ordered Ga$_{0.75}$Al$_{0.25}$P (I$\bar{4}$2m, #121), substitutional magnesium on the aluminum site by r2SCAN with HSE06 band edges -> transition level ε(0/-) measured from the VBM 0.07 eV, transition level ε(0/-) measured down from the CBM 2.22 eV
MgPuCl6 (C2/m) by r2SCAN+rVV10 -> electron effective mass in a direction tilted 16 degrees from the a axis 9.3 mₑ, electron mass 16° off the ab-plane normal 18 mₑ
β-Na$_3$AlF$_6$ (Immm, #71), electron transport by HSE06+SOC -> 300 K Seebeck coefficient when doped to 1e+18 carriers per cubic centimeter -425 μV K⁻¹, 300 K Seebeck coefficient when doped to 1e+19 carriers per cubic centimeter -233 μV K⁻¹, 300 K Seebeck coefficient when doped to 1e+20 carriers per cubic centimeter -79 μV K⁻¹
TaW$_2$Mo$_2$ (R$\bar{3}$m, #166), dilute limit of Cu doping by r2SCAN -> Cu solution energy E$_{sol}$ 1.50 eV, solution energy of Cu at the solubility limit 1.50 eV, Cu solute misfit volume ΔV -4.7 Å^3, excess of the dissolution enthalpy at saturation over its element-referenced value 0.00 eV
CaZnGa2Al (I-4m2) by r2SCAN -> ΔE$_f$ -0.44 eV per atom
MoO(PO4) (P4/n) by r2SCAN+U+rVV10 -> saturation magnetic polarisation J$_s$ 0.15 T
cubic Sc$_2$O$_3$, substitutional nitrogen on the oxygen site neighboring substitutional nitrogen on the oxygen site by r2SCAN (remark: the host may rearrange around N_O–N_O(+4)) -> transition level ε(4+/3+) measured from the VBM 0.28 eV
face-centered cubic Rh by r2SCAN -> crystal density 12.46 g cm⁻³, energy relative to competing phases 0 meV/atom, E$_{coh}$ 5.44 eV per atom, electronic DOS g(E$_F$) 1.24 per eV per atom [experiment: density 12.4 g/cm³ (cubic), cohesive energy 5.76 eV per atom (heat of sublimation)]
ZnBeSe$_2$ (Pna2$_1$, #33) by HSE06 -> calculated energy gap 3.68 eV
ordered Sn$_{0.875}$Ge$_{0.125}$O$_2$ (Immm, #71) by r2SCAN shifted to the HSE06 gap -> direct-transition absorption onset at α = 1 × 10⁴ cm⁻¹ 3.62 eV, calculated E$_{onset}$ − E$_g$ 0.79 eV, direct-transition absorption onset at α = 10 × 10⁴ cm⁻¹ 4.89 eV, direct-transition absorption coefficient α(589 nm) 0.00 per μm, ideal solar conversion efficiency of a 0.5 micron thick PV cell without phonon-assisted absorption 0.7 %
Rb$_2$KThF$_8$ (I$\bar{4}$m2, #119) by r2SCAN -> energy above the ground-state hull 74 meV/atom, E$_{coh}$ 4.63 eV per atom, crystal density 4.18 g cm⁻³, formation energy per atom including spin-orbit coupling -3.350 eV per atom
Ba$_2$Ca$_2$Sb$_2$Se (I4/mmm, #139) by WC -> calculated energy gap 0.79 eV
C$_{16}$H$_4$Cl$_4$N$_4$ (P$\bar{1}$, #2), +0.5% biaxial strain in the (001) plane by PBE0 -> calculated minimum direct band gap 3.024 eV
Zn4MnOS4 (Cm) by r2SCAN -> maximum local spin magnetic moment μ$_{spin}$ within a sphere 4.09 μB
AuTiF$_6$ (C2/m, #12) by r2SCAN+U+rVV10 -> mean local plus induced spin moment per Au atom 1 μB
KCoC$_4$O$_4$ (C2/c, #15) by r2SCAN -> per-atom electron population of the occupied O(2p) states 4.5, oxygen 2p band centre (filled states only, valence band top at zero) -6.16 eV